Calculated properties

When n-type conduction in BiZrO$_{4}$ [P$\bar{1}$] is calculated with r2SCAN + spin-orbit coupling, the Seebeck coefficient at 600 K (doping 1e+18 per cm³) is -602 μV/K, the Seebeck coefficient at 600 K (doping 1e+19 per cm³) is -404 μV/K, the Seebeck coefficient at 600 K (doping 1e+20 per cm³) is -213 μV/K and the Seebeck coefficient at 600 K (doping 1e+21 per cm³) is -60 μV/K.
We ran r2SCAN + spin-orbit coupling on hole carriers in BiV$_{3}$O$_{9}$ [C222$_{1}$] and found that its Seebeck coefficient at 600 K (doping 1e+18 per cm³) is 770 μV/K, its Seebeck coefficient at 600 K (doping 1e+19 per cm³) is 572 μV/K, its Seebeck coefficient at 600 K (doping 1e+20 per cm³) is 373 μV/K and its Seebeck coefficient at 600 K (doping 1e+21 per cm³) is 173 μV/K.
We ran r2SCAN + spin-orbit coupling on hole carriers in Bi$_{2}$MgTe$_{4}$ [R$\bar{3}$m] (remark: The undoped crystal's own electrons and holes change the coefficient by 10 μV/K or more up to 10¹⁸ per cm³ at 300 K, up to 10¹⁹ at 600 K and up to 10²⁰ at 900 K, and the second set's often at heavier doping and lower temperature too. Those values, of which some even have their sign reversed, hang on the gap, and on giving electrons and holes the same relaxation time. r2SCAN usually makes a gap too narrow. HSE06 gives these bands a gap of 0.16 eV) and found that its Seebeck coefficient at 600 K (doping 1e+18 per cm³) is -58 μV/K, its Seebeck coefficient at 600 K (doping 1e+19 per cm³) is 134 μV/K, its Seebeck coefficient at 600 K (doping 1e+20 per cm³) is 140 μV/K and its Seebeck coefficient at 600 K (doping 1e+21 per cm³) is 95 μV/K.
We ran HSE06 + spin-orbit coupling on n-type conduction in pyrargyrite silver orthothioantimonite and found that its Seebeck coefficient at 600 K (doping 1e+18 per cm³) is -598 μV/K, its Seebeck coefficient at 600 K (doping 1e+19 per cm³) is -402 μV/K, its Seebeck coefficient at 600 K (doping 1e+20 per cm³) is -216 μV/K and its Seebeck coefficient at 600 K (doping 1e+21 per cm³) is -75 μV/K.
When n-type conduction in Y$_{2}$Zr$_{2}$O$_{7}$ (yttrium zirconate) [Fd$\bar{3}$m] is calculated with HSE06 + spin-orbit coupling, the Seebeck coefficient at 600 K (doping 1e+18 per cm³) is -545 μV/K, the Seebeck coefficient at 600 K (doping 1e+19 per cm³) is -348 μV/K, the Seebeck coefficient at 600 K (doping 1e+20 per cm³) is -165 μV/K and the Seebeck coefficient at 600 K (doping 1e+21 per cm³) is -48 μV/K.
When n-type conduction in GeS (germanium(II) sulfide) [P2$_{1}$/m] is calculated with HSE06 + spin-orbit coupling, the Seebeck coefficient at 600 K (doping 1e+18 per cm³) is -392 μV/K, the Seebeck coefficient at 600 K (doping 1e+19 per cm³) is -230 μV/K and the Seebeck coefficient at 600 K (doping 1e+20 per cm³) is -83 μV/K.
We ran r2SCAN + spin-orbit coupling on holes in BiTaO4 [Pnc2] and found that its Seebeck coefficient at 600 K (doping 1e+18 per cm³) is 771 μV/K, its Seebeck coefficient at 600 K (doping 1e+19 per cm³) is 573 μV/K, its Seebeck coefficient at 600 K (doping 1e+20 per cm³) is 376 μV/K and its Seebeck coefficient at 600 K (doping 1e+21 per cm³) is 190 μV/K.
We ran r2SCAN + spin-orbit coupling on n-type conduction in AgTiF$_{5}$ [Immm] and found that its Seebeck coefficient at 600 K (doping 1e+18 per cm³) is -775 μV/K, its Seebeck coefficient at 600 K (doping 1e+19 per cm³) is -577 μV/K, its Seebeck coefficient at 600 K (doping 1e+20 per cm³) is -379 μV/K and its Seebeck coefficient at 600 K (doping 1e+21 per cm³) is -188 μV/K.
When holes in K3HoV2O8 [P-3m1] is calculated with HSE06 hybrid DFT, the Seebeck coefficient at 600 K (doping 1e+18 per cm³) is 821 μV/K, the Seebeck coefficient at 600 K (doping 1e+19 per cm³) is 623 μV/K, the Seebeck coefficient at 600 K (doping 1e+20 per cm³) is 425 μV/K and the Seebeck coefficient at 600 K (doping 1e+21 per cm³) is 227 μV/K.
We ran HSE06 + spin-orbit coupling on hole carriers in CaC$_{2}$ (calcium acetylide) [I4/mmm] and found that its Seebeck coefficient at 600 K (doping 1e+18 per cm³) is 721 μV/K, its Seebeck coefficient at 600 K (doping 1e+19 per cm³) is 523 μV/K, its Seebeck coefficient at 600 K (doping 1e+20 per cm³) is 325 μV/K and its Seebeck coefficient at 600 K (doping 1e+21 per cm³) is 140 μV/K.
We ran r2SCAN + spin-orbit coupling on holes in Ba4Bi2O [I4mm] (remark: The undoped crystal's own electrons and holes change the coefficient by 10 μV/K or more up to 10¹⁸ per cm³ at 600 K and up to 10¹⁹ at 900 K, and the second set's often at heavier doping and lower temperature too. Those values hang on the gap, and on giving electrons and holes the same relaxation time. r2SCAN usually makes a gap too narrow. HSE06 gives these bands a gap of 0.49 eV) and found that its Seebeck coefficient at 600 K (doping 1e+18 per cm³) is 346 μV/K, its Seebeck coefficient at 600 K (doping 1e+19 per cm³) is 237 μV/K and its Seebeck coefficient at 600 K (doping 1e+20 per cm³) is 83 μV/K.
We ran HSE06 + spin-orbit coupling on n-type conduction in m-lithium metazirconate and found that its Seebeck coefficient at 600 K (doping 1e+18 per cm³) is -586 μV/K, its Seebeck coefficient at 600 K (doping 1e+19 per cm³) is -389 μV/K, its Seebeck coefficient at 600 K (doping 1e+20 per cm³) is -208 μV/K and its Seebeck coefficient at 600 K (doping 1e+21 per cm³) is -95 μV/K.
When n-type conduction in MgSiF$_{6}$ (magnesium silicofluoride) [R$\bar{3}$] is calculated with r2SCAN + spin-orbit coupling, the Seebeck coefficient at 600 K (doping 1e+18 per cm³) is -510 μV/K, the Seebeck coefficient at 600 K (doping 1e+19 per cm³) is -314 μV/K and the Seebeck coefficient at 600 K (doping 1e+20 per cm³) is -136 μV/K.
When holes in GaAlP2 [I-42d] is calculated with r2SCAN + spin-orbit coupling, the Seebeck coefficient at 600 K (doping 1e+18 per cm³) is 655 μV/K, the Seebeck coefficient at 600 K (doping 1e+19 per cm³) is 457 μV/K, the Seebeck coefficient at 600 K (doping 1e+20 per cm³) is 264 μV/K and the Seebeck coefficient at 600 K (doping 1e+21 per cm³) is 98 μV/K.
We ran HSE06 + spin-orbit coupling on hole carriers in HgCd$_{2}$O$_{3}$ [R$\bar{3}$m] and found that its Seebeck coefficient at 600 K (doping 1e+18 per cm³) is 794 μV/K, its Seebeck coefficient at 600 K (doping 1e+19 per cm³) is 596 μV/K, its Seebeck coefficient at 600 K (doping 1e+20 per cm³) is 397 μV/K and its Seebeck coefficient at 600 K (doping 1e+21 per cm³) is 201 μV/K.
When electrons in KHSeO3 [P-1] is calculated with r2SCAN + spin-orbit coupling, the Seebeck coefficient at 600 K (doping 1e+18 per cm³) is -708 μV/K, the Seebeck coefficient at 600 K (doping 1e+19 per cm³) is -510 μV/K, the Seebeck coefficient at 600 K (doping 1e+20 per cm³) is -314 μV/K and the Seebeck coefficient at 600 K (doping 1e+21 per cm³) is -135 μV/K.
When hole carriers in BaCdP$_{2}$O$_{7}$ (barium cadmium diphosphate) [P$\bar{1}$] is calculated with HSE06 + spin-orbit coupling (remark: The holes are so heavy that they may hop rather than move in bands, which the calculation assumes), the Seebeck coefficient at 600 K (doping 1e+18 per cm³) is 799 μV/K, the Seebeck coefficient at 600 K (doping 1e+19 per cm³) is 600 μV/K, the Seebeck coefficient at 600 K (doping 1e+20 per cm³) is 402 μV/K and the Seebeck coefficient at 600 K (doping 1e+21 per cm³) is 205 μV/K.
When hole carriers in BaY$_{2}$PdO$_{5}$ [P4/mbm] is calculated with r2SCAN + spin-orbit coupling, the Seebeck coefficient at 600 K (doping 1e+18 per cm³) is 831 μV/K, the Seebeck coefficient at 600 K (doping 1e+19 per cm³) is 633 μV/K, the Seebeck coefficient at 600 K (doping 1e+20 per cm³) is 434 μV/K and the Seebeck coefficient at 600 K (doping 1e+21 per cm³) is 238 μV/K.
We ran HSE06 + spin-orbit coupling on hole carriers in Ba$_{3}$P$_{14}$ [P2$_{1}$/c] and found that its Seebeck coefficient at 600 K (doping 1e+18 per cm³) is 710 μV/K, its Seebeck coefficient at 600 K (doping 1e+19 per cm³) is 512 μV/K, its Seebeck coefficient at 600 K (doping 1e+20 per cm³) is 315 μV/K and its Seebeck coefficient at 600 K (doping 1e+21 per cm³) is 131 μV/K.
When n-type conduction in MgCdTe$_{2}$ [P$\bar{4}$m2] is calculated with HSE06 + spin-orbit coupling, the Seebeck coefficient at 600 K (doping 1e+18 per cm³) is -345 μV/K, the Seebeck coefficient at 600 K (doping 1e+19 per cm³) is -163 μV/K and the Seebeck coefficient at 600 K (doping 1e+20 per cm³) is -56 μV/K.
We ran HSE06 + spin-orbit coupling on n-type conduction in BaPbSi$_{2}$O$_{6}$ [Cmcm] and found that its Seebeck coefficient at 600 K (doping 1e+18 per cm³) is -690 μV/K, its Seebeck coefficient at 600 K (doping 1e+19 per cm³) is -492 μV/K, its Seebeck coefficient at 600 K (doping 1e+20 per cm³) is -294 μV/K and its Seebeck coefficient at 600 K (doping 1e+21 per cm³) is -97 μV/K.
When hole carriers in AgBS$_{2}$ [I$\bar{4}$2d] is calculated with r2SCAN + spin-orbit coupling, the Seebeck coefficient at 600 K (doping 1e+18 per cm³) is 767 μV/K, the Seebeck coefficient at 600 K (doping 1e+19 per cm³) is 569 μV/K, the Seebeck coefficient at 600 K (doping 1e+20 per cm³) is 372 μV/K and the Seebeck coefficient at 600 K (doping 1e+21 per cm³) is 189 μV/K.
When hole carriers in AgTaO(SeO$_{3}$)$_{2}$ [Cmcm] is calculated with HSE06 + spin-orbit coupling (remark: The holes are so heavy that they may hop rather than move in bands, which the calculation assumes), the Seebeck coefficient at 600 K (doping 1e+18 per cm³) is 803 μV/K, the Seebeck coefficient at 600 K (doping 1e+19 per cm³) is 605 μV/K, the Seebeck coefficient at 600 K (doping 1e+20 per cm³) is 406 μV/K and the Seebeck coefficient at 600 K (doping 1e+21 per cm³) is 204 μV/K.
We ran HSE06 + spin-orbit coupling on holes in Ag2CdSiTe2Se2 [Fmm2] and found that its Seebeck coefficient at 600 K (doping 1e+18 per cm³) is 637 μV/K, its Seebeck coefficient at 600 K (doping 1e+19 per cm³) is 440 μV/K, its Seebeck coefficient at 600 K (doping 1e+20 per cm³) is 252 μV/K and its Seebeck coefficient at 600 K (doping 1e+21 per cm³) is 89 μV/K.